Simulation summary

Compound  Symmetry  Functional  Result
YAlCO  R-3m  r²SCAN  non-SOC r2SCAN band gap 0.82 eV
CaPaCl6  R-3  r2SCAN+rVV10  E_above_hull 23 meV/atom; cohesive energy Ec 4.58 eV/atom; mass density 3.50 g/cc; formation energy per atom including spin-orbit coupling -2.463 eV/atom